At the r2SCAN level, Sr$_{2}$RuTaO$_{6}$ (No. 12) shows a conventional cell volume (20 atoms) of 251.6 Å³. According to r2SCAN-L, Hf2MnIr (Fm-3m) has a cell volume V (16 atoms) of 264.6 Å³. At the LDA level, CuIn$_{3}$Sb$_{2}$S$_{2}$ (No. 115) shows a unit cell volume (8 atoms) of 213.0 Å³ and a volume per atom of 26.62 Å³. According to r2SCAN, Ta$_{2}$RuPtAlSb (No. 160) has a volume of the unit cell (hexagonal axes, Z = 3) of 340.7 Å³. According to r2SCAN+D3(BJ), Zr$_{2}$TiS$_{2}$Se$_{4}$ (No. 156) has a volume of the conventional unit cell (9 atoms) of 210.6 Å³ and a volume per atom of 23.40 Å³. At the LDA level, MnZnTe$_{2}$ (No. 160) (remark: not the ground state) shows a unit cell volume (hexagonal axes, Z = 3) of 341.9 Å³. According to r2SCAN, CuBSeS (No. 24) has a volume of the unit cell (Z = 4) of 246.6 Å³. At the r2SCAN level, Cs2Ni3Se4 (Fmmm) shows a conventional cell volume of 976.7 Å³ and a number of atoms in the cell of 36. At the r2SCAN level, MoPdAg2 (#11) shows a cell volume V of 1306 Å³ and a number of formula units Z of 20. According to LDA, Zr$_{2}$Sn$_{3}$Al$_{3}$ (No. 115) has a unit cell volume (8 atoms) of 157.0 Å³. According to r2SCAN, BeB$_{2}$S$_{4}$ (No. 82) has a conventional cell volume (Z = 2) of 198.0 Å³ and a volume per atom of 14.14 Å³. At the SCAN+rVV10 level, BaSe (barium selenide) (No. 160) shows a conventional cell volume (hexagonal axes) of 433.2 Å³ and a number of formula units Z of 6.